AgPt<sub>4</sub>Mg<sub>5</sub> in P4/mmm | r2SCAN meta-GGA | Re ε<sub>r</sub> at 633 nm wavelength -13 | ε″(633 nm) 15
CuMgSe<sub>2</sub>O<sub>8</sub> in P2<sub>1</sub>/c, at 300 kelvin | r2SCAN meta-GGA | phonon thermal conductivity 4.3 W/(m·K) | isotope-pure lattice thermal conductivity (LTC) 4.3 W/(m·K) | κ<sub>lat</sub> (grain size 100 nm) 3.1 W/(m·K) | lattice thermal diffusivity α<sub>L</sub> 1.8 mm²/s | constant-volume heat capacity 2.37 MJ/(m³ K) | C<sub>v</sub>-weighted anharmonic phonon linewidth as % of frequency 2.1
chalcopyrite BeGeN<sub>2</sub>, antimony replacing germanium (Sb<sub>Ge</sub>) | DD-RSH-CAM (remark: further charges may be stable) | (1+/0) donor level above the valence band 4.39 eV | (1+/0) donor level below the conduction band 0.74 eV | (0/1−) acceptor level above the valence band 4.54 eV | (0/1−) acceptor level below the conduction band 0.60 eV
Au<sub>5</sub>Cu<sub>5</sub>La<sub>2</sub> in Pmmm | r2SCAN meta-GGA | Drude plasma frequency 4.89 eV | rms band velocity at the Fermi level 5.88 ×10⁵ m/s | ρλ 13.2 ×10⁻¹⁶ Ω m² | ω<sub>p</sub>,min 3.81 eV | max. plasma freq. 6.27 eV | resistivity scaling figure of merit ρλ for the best axis 9.18 ×10⁻¹⁶ Ω m²
Os<sub>7</sub>Er<sub>4</sub>Ge<sub>6</sub> in Im-3m | r2SCAN meta-GGA | Re ε<sub>r</sub> at 633 nm wavelength 3.1 | ε″(633 nm) 15
CdZn<sub>3</sub>SSe<sub>2</sub>Te in P1, under uniaxial strain of +1.6% in the [001] direction | DFT (PBEsol) (remark: without LO-TO splitting) | maximum zone-center phonon frequency (no LO-TO splitting) 287 cm⁻¹
CoZrBC in P4/nmm | r2SCAN meta-GGA | saturation magnetisation μ_0M_s 0.027 T | spin polarization at the Fermi level -28 %
AlZn<sub>2</sub>LaGe in Imm2 | DFT (PBEsol) | lowest zone-center optical phonon frequency (negative if imaginary) 60.75 cm⁻¹ | electron-phonon coupling strength λ 0.295 | electron MFP at room temperature 8.554 nm
As in place of Si at the interface of C54-TiSi2(010) on Si(001), 1.35×10¹⁴ per cm² | HSE06 hybrid DFT (remark: an idealized interface; the same calculation in r2SCAN failed its lab check) | electron barrier height 0.38 eV | φ<sub>B</sub>,p 0.77 eV
Na2PtH6 in Fm-3m, interstitial Li | HSE06 hybrid DFT | (1+/0) donor level above the valence band 4.48 eV | (1+/0) donor level below the conduction band 0.13 eV
α-VO(HPO<sub>4</sub>)·2H<sub>2</sub>O | r2SCAN+U+rVV10 | critical temperature for antiferromagnetic order 1.6 K | mean-field ordering temperature 6.4 K | Weiss temperature 0.58 K | magnon bandwidth 4.5 meV | speed of the fastest magnons 0.79 km/s
Sc3Zr2Co2 in C2/m, (001) surface, ending in Sc over Co | r2SCAN meta-GGA | change in distance of the outermost Sc atoms from the slab midplane on relaxation -0.21 Å
MoMgCa<sub>2</sub>O<sub>6</sub> in P2<sub>1</sub>/c, (010) slab, terminated by O over O, from the bulk band edges | HSE06 hybrid DFT | conduction band minimum below the vacuum level 4.03 eV
Au<sub>3</sub>Ca<sub>8</sub>As<sub>2</sub> in Cmmm | r2SCAN meta-GGA | unscreened Drude plasma energy 2.39 eV | minimum principal-axis bare plasma energy ħω_p,min 1.39 eV | lowest plasmon energy 10.97 eV | fraction of incident sunlight absorbed by an opaque specimen 55 % | luminous transmittance of a 10 nm thick film 61 % | spectral width of the indefinite-permittivity range 0.12 eV
CuCaNa<sub>2</sub>Br<sub>5</sub> in Cmc2<sub>1</sub> | r2SCAN+rVV10 | distance between the nearest copper and bromine atoms 2.40 Å | distance between the nearest calcium and bromine atoms 2.86 Å | distance between the nearest sodium and bromine atoms 2.98 Å
SnGaFe in F-43m | HSEsol (remark: not the ground state; doubtful; without LO-TO splitting) | maximum zone-center phonon frequency (no LO-TO splitting) 221 cm⁻¹
InAlN (In content 25%) (0001)–SiO<sub>2</sub> interface | r2SCAN with dielectric-dependent hybrid r2SCAN band edges (remark: a learned potential made the glass; this method missed its lab check) | VBO (barrier for holes) 1.79 eV | barrier from the valence band of In<sub>0.25</sub>Al<sub>0.75</sub>N to the conduction band of SiO<sub>2</sub> 7.88 eV
NiTiGe in Pnma | MACE-MPA-0 (machine-learned potential) | lowest zone-center optical phonon frequency (negative if imaginary) 85.73 cm⁻¹
Zn<sub>3</sub>Al in R-3m | HSE06 hybrid DFT (remark: doubtful: it relaxed to a cell whose proportions differ from the given one's by over 8%; without LO-TO splitting) | maximum zone-center phonon frequency (no LO-TO splitting) 284 cm⁻¹
Na<sub>2</sub>Mg(SeO<sub>4</sub>)<sub>2</sub>·2H<sub>2</sub>O in P-1 | r2SCAN meta-GGA | root-mean-square displacement of Na along one axis at 0 K 0.075 Å | root-mean-square displacement of Mg along one axis at 0 K 0.054 Å | root-mean-square displacement of H along one axis at 0 K 0.134 Å | root-mean-square displacement of Se along one axis at 0 K 0.038 Å | root-mean-square displacement of O along one axis at 0 K 0.065 Å
RuCoLaO<sub>6</sub> in P312 | r2SCAN+U | unscreened Drude plasma energy 1.23 eV | fraction of incident sunlight absorbed by an opaque specimen 76 % | luminous transmittance of a 10 nm thick film 64 % | spectral width of the indefinite-permittivity range 0.00 eV | interband ε<sub>2</sub> averaged over 800–2500 nm 2.4
Mn<sub>3</sub>Na<sub>2</sub>Cl<sub>8</sub> in R-3m, at 300 kelvin | r2SCAN+U | force from third-order IFCs as % of that from second-order IFCs at classical thermal displacements 25 | 100 × τ<sub>4ph</sub>⁻¹/τ<sub>total</sub>⁻¹ for heat-carrying modes 10 | off-diagonal contribution to lattice thermal conductivity in percent 20
ZnCuTi<sub>4</sub>N<sub>2</sub> in P-6m2 | r2SCAN meta-GGA | density of states at the Fermi level 0.49 per eV per atom
CrNa<sub>3</sub>Cl<sub>6</sub> in P-31c | r2SCAN+U | incompressibility 22 GPa
BiRbS<sub>2</sub> in R-3m, electron carriers | HSE06 with spin–orbit coupling | peak τ-scaled power factor σS²/τ at room temperature 3.8 ×10¹⁰ W/(m K² s) | peak τ-scaled power factor σS²/τ at 600 K 10 ×10¹⁰ W/(m K² s) | peak τ-scaled power factor σS²/τ at 900 K 16 ×10¹⁰ W/(m K² s)
ScGe on 4H-SiC(0001) | r2SCAN with HSE06 band edges (remark: this method failed its lab check) | φ<sub>Bn</sub> 1.18 eV | φ<sub>Bp</sub> 1.96 eV
Be<sub>2</sub>MgBaCl<sub>8</sub> in R-3 | r2SCAN meta-GGA | ΔE<sub>f</sub> -2.08 eV per atom
VNi3 in Pmmn | r2SCAN meta-GGA | elastic stiffness C44 90.3 GPa | elastic stiffness C55 80.3 GPa | elastic stiffness C66 49.0 GPa
CaLaPt2 in Amm2 | r2SCAN meta-GGA | critical temperature for superconductivity with Coulomb parameter μ* = 0.10 0.00 K | critical temperature for superconductivity with Coulomb parameter μ* = 0.16 0.00 K
Al<sub>4</sub>NiAgRu<sub>2</sub> in P4mm | optB88-vdW | electronic density of states near the Fermi level (within about 0.2 eV) 0.486 states/eV per atom
AgK<sub>4</sub>Rb<sub>3</sub>Br<sub>8</sub> in C2/m | r2SCAN+rVV10 shifted to the HSE06 gap | E<sub>onset</sub> (direct absorption, α = 1/μm) 4.97 eV | calculated absorption edge offset above E<sub>g</sub> 0.74 eV | E<sub>onset</sub> (direct absorption, α = 10/μm) 5.66 eV | α<sub>dir</sub>(589 nm) 0.00 per μm | limiting efficiency of a 0.5-micrometre-thick solar cell based on the direct absorption spectrum 0.0 %
BiNi<sub>11</sub>Zr<sub>36</sub>N<sub>12</sub> in Pmm2 | r2SCAN meta-GGA | fully quasi-harmonic mean linear thermal expansivity at room temperature computed with r2SCAN 7.6 ×10⁻⁶ K⁻¹ | r²SCAN fraction of the positive part of CTE(300 K) compensated by modes with γ<sub>i</sub> < 0 0.00 %